* Ca2Au3Ga in Pmm2: r2SCAN meta-GGA energy above the ground-state hull 17 meV atom⁻¹, energy of cohesion 3.63 eV/atom, DOS at E_F 0.52 per eV per atom, bare electronic specific heat coefficient γ 7.32 mJ/(mol K²), density ρ 9.21 g cm⁻³, ΔH_f (incl. SOC) -0.761 eV/atom
* rhombohedral SrNiSn2 in R-3m: r2SCAN meta-GGA energy above the ground-state hull 46 meV atom⁻¹, energy of cohesion 3.72 eV/atom, DOS at E_F 0.35 per eV per atom, bare electronic specific heat coefficient γ 3.28 mJ/(mol K²), density ρ 6.35 g cm⁻³, ΔH_f (incl. SOC) -0.472 eV/atom
* orthorhombic VW14Mo in Cmmm: r2SCAN meta-GGA energy above the ground-state hull 0.0 meV atom⁻¹, energy of cohesion 7.64 eV/atom, DOS at E_F 0.35 per eV per atom, bare electronic specific heat coefficient γ 13.3 mJ/(mol K²), density ρ 17.96 g cm⁻³, ΔH_f (incl. SOC) -0.028 eV/atom
* rhombohedral HfNb2Co9 in R-3m: r2SCAN meta-GGA energy above the ground-state hull 53 meV atom⁻¹, energy of cohesion 5.22 eV/atom, DOS at E_F 1.10 per eV per atom, bare electronic specific heat coefficient γ 31.1 mJ/(mol K²), density ρ 9.68 g cm⁻³, ΔH_f (incl. SOC) -0.076 eV/atom
* orthorhombic La6Ni2Al in Immm: r2SCAN meta-GGA energy above the ground-state hull 10 meV atom⁻¹, energy of cohesion 4.30 eV/atom, DOS at E_F 0.77 per eV per atom, bare electronic specific heat coefficient γ 16.29 mJ/(mol K²), density ρ 6.22 g cm⁻³
* TaCo3Ga2 in P4/mmm: r2SCAN meta-GGA energy above the ground-state hull 108 meV atom⁻¹, energy of cohesion 4.84 eV/atom, DOS at E_F 0.48 per eV per atom, bare electronic specific heat coefficient γ 6.72 mJ/(mol K²), density ρ 10.86 g cm⁻³, ΔH_f (incl. SOC) -0.203 eV/atom
* MnCu4Au5 in P4/mmm: r2SCAN meta-GGA energy above the ground-state hull 17 meV atom⁻¹, energy of cohesion 3.70 eV/atom, DOS at E_F 0.30 per eV per atom, bare electronic specific heat coefficient γ 7.2 mJ/(mol K²), density ρ 14.42 g cm⁻³, ΔH_f (incl. SOC) -0.121 eV/atom
* Tl6PuO12 in R-3: r2SCAN meta-GGA energy above the ground-state hull 37 meV atom⁻¹, energy of cohesion 3.77 eV/atom, DOS at E_F 0.08 per eV per atom, bare electronic specific heat coefficient γ 3.8 mJ/(mol K²), density ρ 10.11 g cm⁻³, ΔH_f (incl. SOC) -1.147 eV/atom
* tetragonal ordered PdIn0.75Al0.25 in P4/mmm: r2SCAN meta-GGA energy above the ground-state hull 23 meV atom⁻¹, energy of cohesion 4.04 eV/atom, DOS at E_F 0.31 per eV per atom, bare electronic specific heat coefficient γ 1.44 mJ/(mol K²), density ρ 9.94 g cm⁻³
* tetragonal RaSrPdO2F2 in I4mm: r2SCAN meta-GGA energy above the ground-state hull 88 meV atom⁻¹, energy of cohesion 4.85 eV/atom, DOS at E_F 0.26 per eV per atom, bare electronic specific heat coefficient γ 4.20 mJ/(mol K²), density ρ 6.96 g cm⁻³, ΔH_f (incl. SOC) -2.740 eV/atom
* tetragonal La4PdIn3 in P4/mmm: r2SCAN meta-GGA energy above the ground-state hull 54 meV atom⁻¹, energy of cohesion 4.04 eV/atom, DOS at E_F 0.71 per eV per atom, bare electronic specific heat coefficient γ 13.44 mJ/(mol K²), density ρ 7.14 g cm⁻³
* trigonal RbAgMn2Br8 in P-3: r2SCAN+U+rVV10 energy above the ground-state hull 96 meV atom⁻¹, DOS at E_F 0.20 per eV per atom, bare electronic specific heat coefficient γ 5.5 mJ/(mol K²), density ρ 4.34 g cm⁻³
* tetragonal Sc2RhAg in P4/mmm: r2SCAN meta-GGA energy above the ground-state hull 58 meV atom⁻¹, energy of cohesion 4.70 eV/atom, DOS at E_F 0.59 per eV per atom, bare electronic specific heat coefficient γ 5.52 mJ/(mol K²), density ρ 6.90 g cm⁻³
* orthorhombic ZrNbSi2 in Pmc2_1: r2SCAN meta-GGA energy above the ground-state hull 97 meV atom⁻¹, energy of cohesion 6.13 eV/atom, DOS at E_F 0.45 per eV per atom, bare electronic specific heat coefficient γ 4.24 mJ/(mol K²), density ρ 6.07 g cm⁻³
* Y2ZrPd5Al2 in P4/mbm: r2SCAN meta-GGA energy above the ground-state hull 81 meV atom⁻¹, energy of cohesion 4.99 eV/atom, DOS at E_F 0.59 per eV per atom, bare electronic specific heat coefficient γ 13.9 mJ/(mol K²), density ρ 7.73 g cm⁻³
* cubic Er3Pd8Sb4 in Fm-3m: r2SCAN meta-GGA (remark: 4f levels left out) energy above the ground-state hull 35 meV atom⁻¹, DOS at E_F 0.56 per eV per atom, bare electronic specific heat coefficient γ 19.8 mJ/(mol K²), density ρ 10.81 g cm⁻³, ΔH_f (incl. SOC) -0.876 eV/atom
* trigonal Nb4W2Mo3 in P-3m1: r2SCAN meta-GGA energy above the ground-state hull 19 meV atom⁻¹, energy of cohesion 6.60 eV/atom, DOS at E_F 0.50 per eV per atom, bare electronic specific heat coefficient γ 10.62 mJ/(mol K²), density ρ 11.41 g cm⁻³, ΔH_f (incl. SOC) -0.083 eV/atom
* tetragonal Y2Rh5InAl2 in P4/mbm: r2SCAN meta-GGA energy above the ground-state hull 75 meV atom⁻¹, energy of cohesion 5.39 eV/atom, DOS at E_F 0.42 per eV per atom, bare electronic specific heat coefficient γ 9.8 mJ/(mol K²), density ρ 8.40 g cm⁻³
* triclinic Sc4FeGa in P-1: r2SCAN meta-GGA energy above the ground-state hull 88 meV atom⁻¹, energy of cohesion 4.16 eV/atom, DOS at E_F 0.55 per eV per atom, bare electronic specific heat coefficient γ 7.80 mJ/(mol K²), density ρ 4.08 g cm⁻³
* rhombohedral VTe2 in R3m: r2SCAN+rVV10 energy above the ground-state hull 136 meV atom⁻¹, energy of cohesion 3.72 eV/atom, DOS at E_F 0.11 per eV per atom, bare electronic specific heat coefficient γ 0.75 mJ/(mol K²), density ρ 6.49 g cm⁻³, ΔH_f (incl. SOC) -0.405 eV/atom
* orthorhombic Mn3CoP2 in Pmc2_1: r2SCAN meta-GGA energy above the ground-state hull 17 meV atom⁻¹, energy of cohesion 4.11 eV/atom, DOS at E_F 0.10 per eV per atom, bare electronic specific heat coefficient γ 1.38 mJ/(mol K²), density ρ 6.70 g cm⁻³
* monoclinic Sc4CPSe2 in P2/m: r2SCAN meta-GGA energy above the ground-state hull 34 meV atom⁻¹, energy of cohesion 5.61 eV/atom, DOS at E_F 0.27 per eV per atom, bare electronic specific heat coefficient γ 5.04 mJ/(mol K²), density ρ 4.39 g cm⁻³
* cubic Sr2AgSn in Fm-3m: r2SCAN meta-GGA energy above the ground-state hull 65 meV atom⁻¹, energy of cohesion 2.96 eV/atom, DOS at E_F 0.61 per eV per atom, bare electronic specific heat coefficient γ 5.72 mJ/(mol K²), density ρ 5.32 g cm⁻³, ΔH_f (incl. SOC) -0.529 eV/atom
* monoclinic Ca3MgCu2 in C2/m: r2SCAN meta-GGA energy above the ground-state hull 44 meV atom⁻¹, energy of cohesion 2.69 eV/atom, DOS at E_F 0.63 per eV per atom, bare electronic specific heat coefficient γ 8.94 mJ/(mol K²), density ρ 2.67 g cm⁻³
* tetragonal RhPdBi in P4/nmm: r2SCAN meta-GGA energy above the ground-state hull 24 meV atom⁻¹, energy of cohesion 4.12 eV/atom, DOS at E_F 0.27 per eV per atom, bare electronic specific heat coefficient γ 1.92 mJ/(mol K²), density ρ 12.31 g cm⁻³, ΔH_f (incl. SOC) -0.112 eV/atom
* orthorhombic Nb6Rh5Ir in Immm: r2SCAN meta-GGA energy above the ground-state hull 29 meV atom⁻¹, energy of cohesion 6.55 eV/atom, DOS at E_F 0.79 per eV per atom, bare electronic specific heat coefficient γ 22.3 mJ/(mol K²), density ρ 11.17 g cm⁻³, ΔH_f (incl. SOC) -0.477 eV/atom
* Mg2AgZn in P4/mmm: r2SCAN meta-GGA energy above the ground-state hull 32 meV atom⁻¹, energy of cohesion 2.08 eV/atom, DOS at E_F 0.26 per eV per atom, bare electronic specific heat coefficient γ 2.48 mJ/(mol K²), density ρ 5.21 g cm⁻³
* tetragonal Y2Cu4Zn3Al in P-4m2: r2SCAN meta-GGA energy above the ground-state hull 72 meV atom⁻¹, energy of cohesion 3.49 eV/atom, DOS at E_F 0.52 per eV per atom, bare electronic specific heat coefficient γ 12.2 mJ/(mol K²), density ρ 6.50 g cm⁻³
* monoclinic La3YS4 in C2/m: r2SCAN meta-GGA energy above the ground-state hull 7 meV atom⁻¹, energy of cohesion 5.85 eV/atom, DOS at E_F 0.53 per eV per atom, bare electronic specific heat coefficient γ 10.00 mJ/(mol K²), density ρ 5.40 g cm⁻³
* LaRh2Al9 in I41/amd: r2SCAN meta-GGA energy above the ground-state hull 10 meV atom⁻¹, energy of cohesion 4.57 eV/atom, DOS at E_F 0.38 per eV per atom, bare electronic specific heat coefficient γ 10.8 mJ/(mol K²), density ρ 4.87 g cm⁻³
* rhombohedral AgIn2Bi in R3m: r2SCAN+rVV10 energy above the ground-state hull 105 meV atom⁻¹, energy of cohesion 2.70 eV/atom, DOS at E_F 0.32 per eV per atom, bare electronic specific heat coefficient γ 3.04 mJ/(mol K²), density ρ 8.57 g cm⁻³, ΔH_f (incl. SOC) 0.056 eV/atom
* orthorhombic Mg2Ir2B in Cmmm: r2SCAN meta-GGA energy above the ground-state hull 44 meV atom⁻¹, energy of cohesion 5.30 eV/atom, DOS at E_F 0.15 per eV per atom, bare electronic specific heat coefficient γ 1.80 mJ/(mol K²), density ρ 10.3 g cm⁻³, ΔH_f (incl. SOC) -0.504 eV/atom